ordered Cd0.4Hg0.2Zn0.4Se0.6S0.4 (Cm)
functional: GGA-PBEsol
cell volume V: 499.4 Å³
number of atoms in the cell: 20
volume per atom: 24.97 Å³